Computed values

| formula | space group | functional | remark | magnetic moment [μB per formula unit] |
|---|---|---|---|---|
| MgMnAu2 | P4/mmm | r2SCAN | - | 4.39 |
| Hf2Co3Si4 | Pbcn | r2SCAN | - | 0.00 |
| monoclinic Mn1 O6 Os2 | #12 | r²SCAN+U | the magnetic order is undecided | 0.00 |
| triclinic C3 Li7 N9 | #2 | r2SCAN | - | 0.00 |
| Zn3BeSi2O8 | C2 | r2SCAN | - | 0.00 |
| tetragonal Bi1 Ni1 Pt6 | #123 | PBEsol | another spin order may be lower | 1.26 |
| RbScO2 | P63/mmc | r2SCAN | - | 0.00 |
| monoclinic Fe1 Sc2 Si2 | #12 | r2SCAN | - | 0.00 |
| FeCoNi2 | F-43m | PBEsol | - | 5.50 |
| tetragonal Al1 La2 N1 O3 | #129 | r2SCAN | - | 0.00 |
| LN-type zinc metatitanate | - | r²SCAN+U | - | 0.00 |
| hexagonal lead selenide | #194 | r²SCAN+rVV10 | - | 0.00 |
| tetragonal zinc germanate | #122 | HSEsol | - | 0.00 |
| hexagonal Al3 Pt1 Ti2 | #194 | revTPSS | another spin order may be lower | 1.29 |
| K2V8O17 | C2/m | PBE+U | another spin order may be lower | 7.99 |
| tetragonal In1 Pt4 Rh4 | #139 | r2SCAN | - | 0.91 |
| Cs6Sn2O7 | P21/c | r2SCAN | - | 0.00 |
| Sc3Sn2N2 | R-3m | r2SCAN | - | 0.00 |
| orthorhombic Bi1 Br1 I2 | #62 | r²SCAN+D4 | - | 0.00 |
| rhombohedral Co2 Fe2 In1 | #166 | r2SCAN | - | 9.07 |
| monoclinic Nb1 O4 V1 | #15 | HSE06 | other calculations of this phase find no net moment | 2.00 |
| monoclinic Ca2 Na3 S6 Sb1 | #12 | r2SCAN | - | 0.00 |
| tetragonal Ag3 Br1 I2 | #139 | r²SCAN+rVV10 | - | 0.00 |
| monoclinic Ir2 Pt1 Ru1 W1 | #8 | r2SCAN | - | 0.00 |
| rhombohedral Ga1 Ge3 Mn4 | #146 | r2SCAN | - | 0.00 |
| monoclinic O7 P2 V1 | #15 | r²SCAN+U | the magnetic order is undecided | 0.00 |
| Pt3Te2 | C2/m | r²SCAN+D4 | - | 0.00 |
| trigonal In1 S2 Sb1 Se1 | #156 | optB86b-vdW | - | 0.00 |
| CuAl2O4 | Fd-3m | r2SCAN | - | 1.00 |
| hexagonal Co2 Cu2 Ga1 In1 | #187 | PBE | another spin order may be lower | 2.20 |
| Cs2O | R-3m | PBE | - | 0.00 |
| Rh8Cu3 | R-3m | r2SCAN | - | 0.00 |